Computed values

## LaRuIr2Si2 in No. 74
DFT (r2SCAN) results
theoretical density: 11.35 g/cm³
energy above the lowest-energy combination of other phases: 7 meV atom⁻¹
cohesive energy (E_coh): 6.58 eV atom⁻¹
DOS at E_F: 0.35 per eV per atom

## zinc-blende SiC, under biaxial strain of -0.5% in the (001) plane
PET-MAD-S 1.6 (machine-learned potential) results
energy relative to the unstrained structure: 0.636 meV atom⁻¹
half-trace of the in-plane stress tensor (compression negative): -1.986 GPa

## Sr3Cu4As4 in No. 71
DFT (r2SCAN) results
theoretical density: 6.24 g/cm³
energy above the lowest-energy combination of other phases: 89 meV atom⁻¹
cohesive energy (E_coh): 3.65 eV atom⁻¹
DOS at E_F: 0.138 per eV per atom

## CaMg2GaN3 in Cm
DFT (r2SCAN) results
cell volume per atom: 13.0 Å3/atom